Simulation summary

NpPr$_{2}$Cs$_{2}$Se$_{6}$ [C2/m]
functional: r²SCAN+rVV10 shifted to the HSE06 gap
n(589 nm, E ⊥ ab): 2.21
index of refraction at 589 nm along a principal axis tilted 4° from a: 2.44
n(589 nm, E nearly ⊥ ac): 2.44